Calculated properties

compound; space group; system; method; result
MnHf₃N₄; I4/mmm, no. 139; -; r²SCAN; absolute local spin moment on Mn including SOC 3.96 μB
LuNiSi₂; Cmcm, no. 63; -; r²SCAN; net magnetic moment μ 0.0 μB/atom
RbBaCrF₆; Imma, no. 74; -; r²SCAN+U; "E_above_hull 54 meV per atom; density ρ 3.98 g/cm3"
BaAlSiH; P3m1, no. 156; at 600 kelvin; r²SCAN; "cutoff frequency for 50% of the phonon heat transport 53 1/cm; cutoff frequency for 90% of the phonon heat transport 209 1/cm"
YScZn₂; P4/mmm, no. 123; -; r²SCAN; "NN Sc–Zn separation 2.99 Å; NN Y–Zn separation 2.99 Å"
RbKS₅; Cm, no. 8; -; GGA-PBEsol; electron band mass 0.92 m_0
RuRh₃Al₄; Pmmm, no. 47; -; r²SCAN; "elastic tensor component C11 387 GPa; elastic tensor component C12 132 GPa; elastic tensor component C13 131 GPa; elastic tensor component C22 388 GPa; elastic tensor component C23 135 GPa; elastic tensor component C33 386 GPa"
SrNb(PO4)2; C2/m; -; r²SCAN; bulk modulus B 70 GPa